First-principles data

Q: What does DFT (r2SCAN) give for monoclinic Ag16Cd7Ge8TcTe8Se24 in Cm, monoclinic?
A: The volume is 27.7 Å3/atom.